First-principles data

Compound, Symmetry, Method, Result
Bi14O16(SO2)(SO4)4, "C2, no. 5", r2SCAN, energy above hull 31 meV/atom; cohesive energy 4.10 eV/atom; density 7.38 g/cm³; formation energy with spin-orbit coupling -1.276 eV/atom
CaEu(OH)2I2, "Cm, no. 8", r2SCAN, energy above hull 4 meV/atom; cohesive energy 4.14 eV/atom; density 4.51 g/cm³; formation energy with spin-orbit coupling -1.985 eV/atom
tricesium hexafluoroscandate (Cs3ScF6), "P21/c, no. 14", r2SCAN, energy above hull 0.0 meV/atom; cohesive energy 4.68 eV/atom; density 4.19 g/cm³
strontium indium aluminum telluride SrInAlTe4, "P4/nbm, no. 125", r2SCAN+rVV10, energy above hull 0.0 meV/atom; cohesive energy 3.57 eV/atom; density 5.04 g/cm³; formation energy with spin-orbit coupling -0.943 eV/atom
potassium thallium plutonium bromide KTlPuBr6, "P-31c, no. 163", r2SCAN+rVV10, energy above hull 50 meV/atom; cohesive energy 3.29 eV/atom; density 4.71 g/cm³; formation energy with spin-orbit coupling -1.518 eV/atom
KCuSe, P63/mmc, r2SCAN, energy above hull 13 meV/atom; cohesive energy 3.23 eV/atom; density 4.18 g/cm³
radium nickel chloride Ra2NiCl6, "Fm-3m, no. 225", r2SCAN+U+rVV10, energy above hull 0.0 meV/atom; density 5.29 g/cm³; formation energy with spin-orbit coupling -2.288 eV/atom
CuRuF7, Imma, r2SCAN+U, energy above hull 0.0 meV/atom; density 3.70 g/cm³